NaLiMgSiS4 (space group Pc) by r2SCAN+rVV10 -> unit-cell volume 342.2 Å³, number of atoms in the cell 16
Ni3Rh (space group Pm-3m) by DFT-HSE06 -> volume of the unit cell 47.71 Å³, number of formula units Z 1